DFT results

Calculations on NaHSeO4 [P21/c] with r²SCAN yield an electron effective mass of 0.64 m_e.

With r²SCAN, we obtain for CdTcO4Br [C2/m] an electron effective mass of 4.60 m_e.